Simulation summary

Crystal, Functional, Remark, Result
β-ZrMo2O8(001)/orthorhombic bismuth sulfide (100) junction, r²SCAN+rVV10, -, work of separation 0.301 J/m²; shortest distance across 2.49 Å; interface dipole 0.384 eV
cubic hafnium dodecaboride (111)/cubic dititanium carbide (111) junction, r²SCAN+rVV10, -, work of separation 8.47 J/m²; shortest distance across 2.31 Å
monoclinic tantalum oxynitride (11-1)/rhombohedral potassium bromate (11-20) junction, r²SCAN+rVV10, -, work of separation 0.866 J/m²; shortest distance across 2.14 Å; interface dipole 1.57 eV
tetragonal Ta2Se(001)/monoclinic indium germanate (010) junction, r²SCAN+rVV10, this method failed a lab check: work of separation, work of separation 0.56 J/m²
orthorhombic scandium aluminate (100)/α-AlAsO4(01-12) junction, r²SCAN+rVV10, -, work of separation 1.89 J/m²; shortest distance across 1.84 Å; interface dipole -3.17 eV
tetragonal barium tungstate (001)/rock-salt lithium fluoride (100) junction, r²SCAN+rVV10, -, work of separation 0.467 J/m²; shortest distance across 2.15 Å; interface dipole 0.128 eV
I41/amd LuVO4(100) on P63/mmc GaS(0001), r²SCAN+rVV10, -, work of separation 0.33 J/m²; shortest distance across 2.96 Å; interface dipole 0.16 eV
P63/mmc Cr2AlC(0001) on C2/m In2Si2O7(110), r²SCAN+rVV10, this method failed a lab check: work of separation, work of separation 2.56 J/m²
cubic yttrium nitride (100)/orthorhombic magnesium germanium nitride (100) junction, r²SCAN+rVV10, -, work of separation 1.54 J/m²; shortest distance across 1.96 Å; interface dipole -1.17 eV
cubic beryllium selenide (111)A/trigonal hafnium disulfide (0001) junction, r²SCAN+rVV10, -, work of separation 0.40 J/m²; shortest distance across 2.31 Å; interface dipole 0.08 eV
cubic gallium antimonide (110)/tetragonal zinc fluoride (110) junction, r²SCAN+rVV10, -, work of separation 0.340 J/m²; shortest distance across 2.00 Å; interface dipole -0.749 eV
nickel monoaluminide (110) on a hafnium oxide (001) (baddeleyite structure) substrate, r²SCAN+rVV10, this method failed a lab check: a work of adhesion's change between two substrates, work of separation 1.29 J/m²; work of adhesion (at most twice the metal's surface energy) 1.29 J/m²; contact angle 111 degrees
rock-salt indium monotelluride (111)/cubic scandium trialuminide (111) junction, r²SCAN+rVV10, -, work of separation 1.20 J/m²; shortest distance across 2.78 Å; contact potential -0.21 eV
rhombohedral barium titanate (11-20)/monoclinic Sb2AsS2(20-1) junction, r²SCAN+rVV10, -, work of separation 0.51 J/m²; shortest distance across 2.30 Å; interface dipole -0.54 eV
bcc tungsten(100)/cubic vanadium nitride (100) junction, r²SCAN+rVV10, -, work of separation 3.71 J/m²; shortest distance across 2.08 Å
gold(001) on an O-terminated PdCoO2(0001) (delafossite structure) substrate, r²SCAN+rVV10, -, work of separation 1.97 J/m²; work of adhesion (at most twice the metal's surface energy) 1.97 J/m²; contact angle 66 degrees; spacing 2.14 Å
P42/mnm MoO2(100) on Fm-3m Fe3Si(110), r²SCAN+rVV10, -, work of separation 1.79 J/m²; shortest distance across 1.65 Å; contact potential 1.52 eV
copper(111) on an indium tantalate (010) (wolframite structure) substrate, r²SCAN+rVV10, this method failed a lab check: a work of adhesion's change between two substrates, work of separation 1.34 J/m²; work of adhesion (at most twice the metal's surface energy) 1.34 J/m²; contact angle 106 degrees
hexagonal thulium(0001)/cubic cadmium telluride (110) junction, r²SCAN+rVV10, this method failed a lab check: work of separation, work of separation 1.86 J/m²
cubic zirconia(111)/scheelite-type hafnium germanate (112) junction, r²SCAN+rVV10, -, work of separation 2.73 J/m²; shortest distance across 1.81 Å; interface dipole -0.393 eV
tetragonal InGaAs2(112) [zincblende (110)]/cubic copper tantalum selenide (110) junction, r²SCAN+rVV10, -, work of separation 0.769 J/m²; shortest distance across 2.30 Å; interface dipole 0.101 eV
"bcc sodium(100)/orthorhombic bismuth indate (110) junction, coincidence cell 2", r²SCAN+rVV10, this method failed a lab check: work of separation, work of separation 1.32 J/m²
ruthenium(0001) on an alumina(100) (β-gallia structure) substrate, r²SCAN+rVV10, this method failed a lab check: a work of adhesion's change between two substrates, work of separation 0.73 J/m²; work of adhesion (at most twice the metal's surface energy) 0.73 J/m²; contact angle 141 degrees
"bcc sodium(111)/bcc tungsten(111) junction, coincidence cell 4", r²SCAN+rVV10, -, work of separation 1.51 J/m²; shortest distance across 2.99 Å; contact potential -1.57 eV